[r2SCAN] Cu6Pd5Pt in Cmmm, no. 65: ρλ figure of merit along the worst transport axis = 10.7 ×10⁻¹⁶ Ω m²
[r2SCAN] InScZn in P63mc, no. 186: ρλ figure of merit along the worst transport axis = 87.5 ×10⁻¹⁶ Ω m²
[r2SCAN+rVV10] Sr4SbAs in P4/mmm: ρλ figure of merit along the worst transport axis = 29.8 ×10⁻¹⁶ Ω m²
[r2SCAN] GaInZn2Zr2 in P-6m2, no. 187: ρλ figure of merit along the worst transport axis = 36.3 ×10⁻¹⁶ Ω m²
[r2SCAN] EuLuPd2 in P4/mmm, no. 123: ρλ figure of merit along the worst transport axis = 14.8 ×10⁻¹⁶ Ω m², current spin polarisation P = -14 %
[r2SCAN] Hf6AuAs2 in P-62m: ρλ figure of merit along the worst transport axis = 56.5 ×10⁻¹⁶ Ω m²
[r2SCAN] CaPdSiZn2 in Imm2, no. 44: ρλ figure of merit along the worst transport axis = 12.4 ×10⁻¹⁶ Ω m²
[r2SCAN] BaIn6Sn2 in P4/mmm, no. 123: ρλ figure of merit along the worst transport axis = 19.3 ×10⁻¹⁶ Ω m²
[r2SCAN] Ga3MnNb2 in R-3m, no. 166: ρλ figure of merit along the worst transport axis = 32.6 ×10⁻¹⁶ Ω m²
[r2SCAN] AlMnPt2 in P4/mmm, no. 123: ρλ figure of merit along the worst transport axis = 26.8 ×10⁻¹⁶ Ω m²
[r2SCAN] ZnTi4N3 in P63/mmc: ρλ figure of merit along the worst transport axis = 20.9 ×10⁻¹⁶ Ω m²
[r2SCAN] BaRh2IrGa4 in R-3m: ρλ figure of merit along the worst transport axis = 105 ×10⁻¹⁶ Ω m²
[r2SCAN] Ni4RuSc5 in P4/mmm, no. 123: ρλ figure of merit along the worst transport axis = 10.8 ×10⁻¹⁶ Ω m²
[r2SCAN] Ti2Fe2Zn in Immm: ρλ figure of merit along the worst transport axis = 14.5 ×10⁻¹⁶ Ω m², current spin polarisation P = 25 %
[r2SCAN] Al2AuNi2 in P4/mbm, no. 127: ρλ figure of merit along the worst transport axis = 16.3 ×10⁻¹⁶ Ω m²
[r2SCAN+rVV10] Ba3Au4Sb4 in C2/m: ρλ figure of merit along the worst transport axis = 94.6 ×10⁻¹⁶ Ω m²
[r2SCAN] La5Pb3Ru in P63/mcm, no. 193: ρλ figure of merit along the worst transport axis = 65.8 ×10⁻¹⁶ Ω m²
[r2SCAN] V8Mo in I4/mmm: ρλ figure of merit along the worst transport axis = 11.0 ×10⁻¹⁶ Ω m²
[r2SCAN] InPt4Sc5 in P4/mmm, no. 123: ρλ figure of merit along the worst transport axis = 15.3 ×10⁻¹⁶ Ω m²
[r2SCAN] La2PtCu in Pmc21: ρλ figure of merit along the worst transport axis = 20.0 ×10⁻¹⁶ Ω m²
[r2SCAN] AuPdZr2 in Pmc21, no. 26: ρλ figure of merit along the worst transport axis = 21.5 ×10⁻¹⁶ Ω m², current spin polarisation P = 0.0 %
[r2SCAN] AlNb4Ru5 in P4/mmm, no. 123: ρλ figure of merit along the worst transport axis = 41.7 ×10⁻¹⁶ Ω m², current spin polarisation P = -5 %
[r2SCAN] PtV8 in I4/mmm, no. 139: ρλ figure of merit along the worst transport axis = 11.4 ×10⁻¹⁶ Ω m²
[r2SCAN] AuGe2La2Zn in Pmm2, no. 25: ρλ figure of merit along the worst transport axis = 40.4 ×10⁻¹⁶ Ω m², current spin polarisation P = 26 %
[r2SCAN] AgAl2GaLa in Imm2, no. 44: ρλ figure of merit along the worst transport axis = 27.9 ×10⁻¹⁶ Ω m²
[r2SCAN+U] BiIn2NiO6 in R3, no. 146: ρλ figure of merit along the worst transport axis = 136 ×10⁻¹⁶ Ω m², current spin polarisation P = 64 %
[r2SCAN] Ca5Cu2Sn5 in Immm: ρλ figure of merit along the worst transport axis = 24.8 ×10⁻¹⁶ Ω m²
[r2SCAN] Ni4IrSn in C2/m: ρλ figure of merit along the worst transport axis = 18.4 ×10⁻¹⁶ Ω m²
[r2SCAN] B6Ce5Fe2 in R-3m, no. 166: ρλ figure of merit along the worst transport axis = 103 ×10⁻¹⁶ Ω m², current spin polarisation P = 22 %
[r2SCAN] F6GaSr in R-3m, no. 166: ρλ figure of merit along the worst transport axis = 392 ×10⁻¹⁶ Ω m², current spin polarisation P = -100 %
[r2SCAN] InYZn2 in Pmma, no. 51: ρλ figure of merit along the worst transport axis = 25.4 ×10⁻¹⁶ Ω m²
[r2SCAN] CoSSn in Pmn21, no. 31: ρλ figure of merit along the worst transport axis = 47.0 ×10⁻¹⁶ Ω m²